When the Rb 3d5/2 core level of Fe2RbTe3 [Cmcm] is calculated with HSE, the binding energy relative to the valence band maximum is 108.59 eV.
We ran HSE on the Hg 4f7/2 core level of cinnabar (mercuric sulfide) and found that its binding energy relative to the valence band maximum is 98.15 eV.
When the P 2p3/2 core level of β-ZnP2 [P21/c] is calculated with HSE, the binding energy relative to the valence band maximum is 129.04 eV.
We ran HSE on the O 1s core level of Sn3Ba2O8 [C2/m] and found that its binding energy relative to the valence band maximum is 526.52 eV.
We ran HSE on the N 1s core level of AlInN2 [Pmc2_1] and found that its binding energy relative to the valence band maximum is 394.12 eV.
We ran r²SCAN on the O 1s core level of powellite (calcium molybdate) (reference: IrO2, in space group 136) and found that its binding energy relative to the valence band maximum is 528.04 eV, its binding energy shift ΔE_B is -1.96 eV, its initial-state shift is -3.39 eV and its core-hole screening contribution to the binding energy shift is 1.42 eV.
When the O 1s core level of Nb7TaLi8O24 [R3] (reference: IrO2, in space group 136) is calculated with r²SCAN, the binding energy relative to the valence band maximum is 527.49 eV, the binding energy shift ΔE_B is -2.51 eV, the initial-state shift is -3.85 eV and the core-hole screening contribution to the binding energy shift is 1.35 eV.
When the B 1s core level of SrGaO4B [Pccn] (reference: ZrB2, in space group 191) is calculated with r²SCAN, the binding energy relative to the valence band maximum is 188.91 eV, the binding energy shift ΔE_B is 1.01 eV, the initial-state shift is -2.08 eV and the core-hole screening contribution to the binding energy shift is 3.09 eV.
When the Fe 2p3/2 core level of spinel Mn ferrite [Fd-3m] is calculated with HSE, the binding energy relative to the valence band maximum is 707.78 eV.
When the Ge 3d core level of stannite Cu2HgGeS4 [I-42m] (reference: germanium, in space group 227) is calculated with r²SCAN, the binding energy relative to the valence band maximum is 30.43 eV, the binding energy shift ΔE_B is 1.07 eV, the initial-state shift is 1.02 eV and the core-hole screening contribution to the binding energy shift is 0.05 eV.
When the O 1s core level of Sr3GeO [Pnma] (reference: IrO2, in space group 136) is calculated with r²SCAN, the binding energy relative to the valence band maximum is 529.90 eV, the binding energy shift ΔE_B is -0.10 eV, the initial-state shift is -1.08 eV and the core-hole screening contribution to the binding energy shift is 0.98 eV.
When the Sr 3d core level of Ti4SrBa3O12 [I4mm] (reference: strontium, in space group 225) is calculated with r²SCAN, the binding energy relative to the valence band maximum is 131.62 eV, the binding energy shift ΔE_B is -2.58 eV, the initial-state shift is -4.15 eV and the core-hole screening contribution to the binding energy shift is 1.57 eV.